Crystal	Symmetry	Theory	Result
In2PBi	R3m	PBEsol	unit cell volume (hexagonal axes) 375.2 Å³; number of atoms in the cell 12
trigonal C2In2V3Zr	P3m1	r2SCAN	unit cell volume (8 atoms) 116.0 Å³
beta-AlNaO2	-	r²SCAN+rVV10	volume of the unit cell (16 atoms) 194.6 Å³
Bi7Pt10O24	P1	PBEsol	cell volume V 531.8 Å³; number of atoms in the cell 41
orthorhombic OsRe	Pmma	r2SCAN	unit cell volume 57.24 Å³; number of atoms in the cell 4; volume per atom 14.31 Å³
Ca2Pt2Hg	Immm	HISS+SOC	unit cell volume 223.4 Å³; number of formula units Z 2
TlI3	Pnma	PBEsol	unit cell volume 612.0 Å³; number of formula units Z 4
cubic Al4N3P	P-43m	PBEsol	unit cell volume (8 atoms) 100.9 Å³
tetragonal HgNa2Se4Si	I-42m	r2SCAN	cell volume V (Z = 2) 450.9 Å³
MgY3C	Pm-3m	PBEsol	cell volume (5 atoms) 119.9 Å³
Fe2CoPt	Pmmm	PBEsol	cell volume V 48.71 Å³; number of atoms in the cell 4; volume per atom 12.18 Å³
PtCrO4	I41md	r²SCAN+U	unit cell volume (Z = 4) 245.5 Å³
tetragonal AgCl5Fr2	P4/mmm	r2SCAN	unit cell volume (8 atoms) 282.2 Å³
monoclinic Ni3Si2Sn2	P21/m	r2SCAN	cell volume (14 atoms) 218.5 Å³
monoclinic Li5P3Ti	P21/c	HSE06	cell volume V 605.2 Å³; number of formula units Z 4
cubic BeO	Pm-3n	Tersoff (force field)	conventional cell volume 116.5 Å³; number of formula units Z 6; volume per atom 9.704 Å³
orthorhombic CuSbSeTe	Pnma	HSE06+D3	unit cell volume (16 atoms) 393.3 Å³
orthorhombic AsSY	Cmce	r2SCAN	unit-cell volume 499.9 Å³; number of atoms in the cell 24; volume per atom 20.83 Å³
monoclinic Sr(OH)2·H2O	Pm	r²SCAN+rVV10	unit cell volume 75.84 Å³; number of atoms in the cell 8; volume per atom 9.480 Å³
orthorhombic CuV5	Cmmm	PBEsol	conventional cell volume (12 atoms) 152.8 Å³
monoclinic AlAs8Ga5In2	Cm	MACE-MPA-0 (machine-learned potential)	unit-cell volume 803.3 Å³; number of atoms in the cell 32
rhombohedral PbSiSn2	R3m	MS1	cell volume (hexagonal axes, 24 atoms) 779.0 Å³
tetragonal B2CuPtRh4Sc2	I4/mmm	PET-MAD-S 1.6 (machine-learned potential)	unit cell volume 274.3 Å³; number of atoms in the cell 20
orthorhombic AlAs2In3N2	Pmm2	PBEsol	conventional cell volume 156.0 Å³; number of formula units Z 1; volume per atom 19.50 Å³